Crystal	Space group	Theory	Remark	Magnetic moment per formula unit [μB]
Sn2Sc	I4_1/amd	r2SCAN	-	0.00
ScTl2KF6	I4/m	r2SCAN	-	0.00
Sc4SbSeBr4	P2/c	r2SCAN	-	0.00
P4O9	R3	PBE	-	0.00
K2Fe4O7	P-31m	r2SCAN+U	-	0.00
CaNb2O6	Pnma	r2SCAN	-	0.00
Ba2CuP2O8	C2/m	HISS	not the ground state	1.00
NH4CuCl2	I-4	r2SCAN+D4	-	0.00
Sc8Cs6O15	C2/m	r2SCAN+rVV10	-	0.00
BeCu2SiSe4	I-42m	r2SCAN+rVV10	-	0.00
VHfO4	Pmc2_1	LDA	another spin order may be lower	0.98
GeSiO4	Cmmm	r2SCAN	-	0.00
K2BaTe2	P-3m1	r2SCAN+rVV10	-	0.00
Fe17Mn6O32	P2/m	r2SCAN+U	-	50.00
Zr5O3	P-62m	r2SCAN	-	0.00
Mo6Ti30BaN39	P-31m	r2SCAN	-	0.00